{"formula": "η-AuSn4", "sg": "Ccce", "case": "dilute P impurity", "xc": "r2SCAN meta-GGA", "remark": "it replaces Sn; with a chemical potential of 0.0 eV for the replaced atom", "solution energy E_sol (elemental solute reference) [eV]": 0.58}
{"formula": "TaGe2", "sg": "P6222", "case": "dilute B solute on Ge's site", "xc": "r2SCAN meta-GGA", "remark": "with a chemical potential of 0.0 eV for the replaced atom", "solution energy E_sol (elemental solute reference) [eV]": 1.30}
{"formula": "IrO2", "sg": "P42/mnm", "case": "dilute Ge solute", "xc": "r2SCAN meta-GGA", "remark": "it replaces Ir; with a chemical potential of -0.65 eV for the replaced atom", "solution energy E_sol (elemental solute reference) [eV]": -2.80}
{"formula": "NiRhP", "sg": "P4/nmm", "case": "dilute Cr impurity", "xc": "r2SCAN meta-GGA", "remark": "it replaces Rh; with a chemical potential of -1.05 eV for the replaced atom", "solution energy E_sol (elemental solute reference) [eV]": -0.08}
{"formula": "DyRu2Si2", "sg": "I4/mmm", "case": "dilute Bi impurity", "xc": "r2SCAN meta-GGA", "remark": "it replaces Si; with a chemical potential of -1.92 eV for the replaced atom", "solution energy E_sol (elemental solute reference) [eV]": 0.92}
{"formula": "L10-ordered MnIr", "case": "dilute Sn impurity", "xc": "r2SCAN meta-GGA", "remark": "it replaces Ir; with a chemical potential of -0.66 eV for the replaced atom", "solution energy E_sol (elemental solute reference) [eV]": -0.03}
{"formula": "1T'-MoTe2", "case": "dilute Ag impurity", "xc": "r2SCAN+rVV10", "remark": "it replaces Te; with a chemical potential of -0.29 eV for the replaced atom", "solution energy E_sol (elemental solute reference) [eV]": 1.33}
{"formula": "TiTaC2", "sg": "P4/mmm", "case": "dilute Pd solute", "xc": "r2SCAN meta-GGA", "remark": "it replaces C; with a chemical potential of -0.82 eV for the replaced atom", "solution energy E_sol (elemental solute reference) [eV]": 2.69}
{"formula": "MgZr5N6", "sg": "C2/m", "case": "dilute B_N", "xc": "r2SCAN meta-GGA", "remark": "with a chemical potential of -2.79 eV for the replaced atom", "solution energy E_sol (elemental solute reference) [eV]": 0.25}
{"formula": "delta-TaN", "sg": "Fm-3m", "case": "dilute Ti_Ta", "xc": "r2SCAN meta-GGA", "remark": "with a chemical potential of -0.6 eV for the replaced atom", "solution energy E_sol (elemental solute reference) [eV]": -2.89}
{"formula": "PbOsO3", "sg": "Fd-3m", "case": "dilute Si impurity", "xc": "r2SCAN meta-GGA", "remark": "it replaces Os; with a chemical potential of 0.0 eV for the replaced atom", "solution energy E_sol (elemental solute reference) [eV]": -4.41}
{"formula": "B1 ZrN", "case": "dilute Ti_Zr", "xc": "r2SCAN meta-GGA", "remark": "with a chemical potential of -2.72 eV for the replaced atom", "solution energy E_sol (elemental solute reference) [eV]": -2.32}
{"formula": "Zr3GaC2", "sg": "P63/mmc", "case": "dilute As impurity", "xc": "r2SCAN meta-GGA", "remark": "it replaces Ga; with a chemical potential of -0.84 eV for the replaced atom", "solution energy E_sol (elemental solute reference) [eV]": -2.29}